Pd₂AuSbSn [P3m1] was studied in GGA-PBE, where its computed band gap E_g equals 0.0 eV.
Within r2SCAN+rVV10, elpasolite Cs2KScCl6 [Fm-3m] is found to have a hole effective mass in the heaviest direction of 3.00 m_e, an energy separation to the next band at the valence band maximum of 0.00 eV, a closest approach in energy of the next band to the lowest conduction band in the vicinity of the CBM of 0.00 eV, a minimum splitting between the top two valence bands near the VBM of 0.00 eV, a magnitude of the exchange splitting of the conduction band edge of 0.00 eV and an abs(E_v↑ − E_v↓) of 0.00 eV.
Cu₂Al₃ [P3̄m1] (+1% biaxial strain in the (0001) plane) was studied in GGA-PBEsol, where its atomic volume equals 15 Å^3/atom.
Na₂TiNiH₆ [P4/mmm] (wavelength: 1064, thickness: 10) was studied in GGA-PBEsol, where its CIELAB chroma C*_ab equals 23, its total solar absorptance of a smooth, flat surface equals 48 %, its visible light transmittance of a film 10 nm thick equals 63 %, its hyperbolic window width ΔE equals 0.00 eV and its reflectance difference between polarizations at 1064 nm equals 27 points.
GaAl₂As₂Sb [I4̄m2] was studied in GGA-PBEsol (remark: doubtful), where its ⟨ε_∞⟩ equals 12.48, its average lattice thermal conductivity at 300 K equals 26.82 W m-1 K-1, its lattice thermal conductivity perpendicular to the c axis at 300 K equals 30.24 W m-1 K-1, its lattice thermal conductivity in the c direction at 300 K equals 19.98 W m-1 K-1, its mean phonon thermal conductivity κ_ph at 300 K, excluding phonon-isotope scattering equals 27.20 W m-1 K-1 and its direction-averaged n(0) equals 3.533.
Within r2SCAN, for the best-conducting or the mean polarisation, LiTlSb [F4̄3m] is found to have a threshold energy for interband transitions to give ε″ = 1 (most conductive or averaged polarisation) of 0.31 eV and a lowest plasmon energy (best-conducting or mean polarization) of 11.88 eV.
Within rev-vdW-DF2, a sheet of alpha-SnSe [Pnma] (1 layer) (remark: doubtful) is found to have a cleaving energy of 0.5 J m⁻².
Within r2SCAN+rVV10, LiIn₂Se₃I [Cm] is found to have a low-frequency dielectric constant of 8.
Within r2SCAN+U, Ba₂MnReO₆ [Fm3̄m] is found to have an elastic shear modulus of 63 GPa and a modulus of elasticity of 163 GPa.
Within GGA-PBEsol, B₂AsSb [R3m] is found to have a lowest Γ-point phonon frequency excluding acoustic modes (imaginary reported as negative) of 110.1 cm^-1, an average lattice thermal conductivity at 300 K of 284.3 W m-1 K-1, a lattice thermal conductivity perpendicular to the c axis at 300 K of 330.6 W m-1 K-1, a lattice thermal conductivity in the c direction at 300 K of 191.6 W m-1 K-1 and a mean phonon thermal conductivity κ_ph at 300 K, excluding phonon-isotope scattering of 354.2 W m-1 K-1.
Within DFT-LDA, Hf₇O₈N₄ [P1] (compare: mixture) is found to have a LDA equilibrium volume of 11.50 Å^3/atom and a LDA formation energy of -3.132 eV per atom.
Within GGA-PBEsol, NaInO₂ (sodium indate) [R3̄m] (remark: doubtful) is found to have a direction-averaged hole mass m_h (harmonic mean) of 1.444 m_e.